crystal	space group	theory	r2SCAN VBM valley splitting [meV]
Ge₃TeI₂Br₂	C2	r²SCAN with spin-orbit coupling	5